First-principles data

According to r2SCAN meta-GGA, tetragonal ZrRhPdZn (space group #119) has a L* of 76, an a* value of -1, a CIELAB b* of 1 and a chroma (C*_ab) of 1.
At the r2SCAN meta-GGA level, Ba2Pd5Ge4 (space group Cmce) shows a L* of 72, an a* value of 2, a CIELAB b* of 6 and a chroma (C*_ab) of 6.
According to r2SCAN meta-GGA, tetragonal Sr2MgIr3Sn4 (space group #115) has a L* of 78, an a* value of -4, a CIELAB b* of 14 and a chroma (C*_ab) of 15.
According to r2SCAN meta-GGA, LaYRh4Si4 (space group P4/mmm) has a L* of 75, an a* value of 1, a CIELAB b* of 8 and a chroma (C*_ab) of 8.